First-principles data

K2GaH5 in P4/mmm, no. 123; vdW-DF3-opt1; elastic stiffness constant C13 13.32 GPa; elastic stiffness constant C33 67.48 GPa; elastic stiffness constant C44 18.57 GPa; Hill-averaged Poisson ratio 0.214; polycrystalline P-wave velocity 4.532 km s⁻¹; polycrystalline transverse sound velocity 2.734 km s⁻¹
Cr2RuSe4 in P-1, no. 2; hybrid DFT (HSE06); calculated band gap 0.66 eV
Rb2TcIBr5 in I4mm, no. 107; hybrid DFT (HSE06); calculated band gap 2.29 eV
KxAg1−xTaO3 (x = 0.5)/LaGaO3 heterojunction grown on SrTiO3(001); a dielectric-dependent hybrid with spin–orbit coupling (remark: this method failed a lab check: barrier for electrons); conduction band lineup (LaGaO3 measured from K0.5Ag0.5TaO3) 1.919 eV
Ca3Zn4 in Cmcm, no. 63; DFT (r2SCAN); 400–700 nm absorption cross section per volume of a sphere in water in the small-particle limit 28 μm²/μm³; 700–1350 nm absorption cross section per volume of a sphere in water in the small-particle limit 4.4 μm²/μm³
IrCo3Ni in Imm2, +2% biaxial strain in the (010) plane; DFT (r2SCAN); net magnetic moment μ 0.00 μB/atom
FeB-type LaCu(001) surface; DFT (r2SCAN); WF 2.74 eV
hexagonal Zr (0001) grown on cubic C (111); r²SCAN+rVV10; shortest interatomic distance across the interface 2.24 Å